Q: What does r2SCAN+U give for a random mixed crystal of LaRh0.75Ti0.25O3 [Pnma, #62]?
A: The atomic volume is 12.6 Å^3/atom.

Task: estimate the HISS result for PtAg2Cu [Cmmm].
Answer: atomic volume 15.6 Å^3/atom

Q: What does r²SCAN give for Mg3NiO4 [Cmmm, #65]?
A: The atomic volume is 9.2 Å^3/atom.

Task: estimate the PBEsol result for PdTl2Br6 [Fm-3m].
Answer: atomic volume 28.6 Å^3/atom

Task: estimate the r²SCAN result for TaMoN2 [Pmmn, #59].
Answer: atomic volume 10.3 Å^3/atom

Task: estimate the r²SCAN result for Rh2Pt3Cu3 [Immm, #71].
Answer: atomic volume 13.7 Å^3/atom

Task: estimate the r²SCAN result for LaPt3In2 [Pnma].
Answer: atomic volume 20.2 Å^3/atom

Task: estimate the r2SCAN+rVV10 result for LaTiAs2 [P4/nmm, #129].
Answer: atomic volume 24.3 Å^3/atom

Q: What does r²SCAN give for Sc4RhNi2Ga [R-3m]?
A: The atomic volume is 16.8 Å^3/atom.

Q: What does r2SCAN+rVV10 give for Tl4La3CeS8 [R-3m]?
A: The atomic volume is 28.7 Å^3/atom.

Q: What does SevenNet-0 (machine-learned potential) give for La4S2TeSeH4 [C2/m, #12] ((010) plane strained biaxially by +0.75%)?
A: The atomic volume is 19.8 Å^3/atom.

Task: estimate the r²SCAN result for K2NaAgF4 [P2/m, #10].
Answer: atomic volume 16.0 Å^3/atom